Compound  Space group  Theory  Result
Ni<sub>2</sub>PdRu<sub>2</sub>Si<sub>10</sub>  R3m  PBEsol  unit cell volume (hexagonal axes) 642.3 Å³; number of atoms in the cell 45
L10 NiZn  -  PET-OMat-S (machine-learned potential)  unit cell volume 24.03 Å³; number of formula units Z 1; volume per atom 12.01 Å³